First-principles data

Within r2SCAN, MgAu$_5$Zn$_2$ (space group Fmm2) is found to have a magnitude of the Zn quadrupole coupling constant of 2.75 MHz and a max. NQR freq. (Zn) of 0.821 MHz.